First-principles data

MnFeP (P4/nmm); PET-OMat-S (machine-learned potential); cell volume V (6 atoms) 68.79 Å³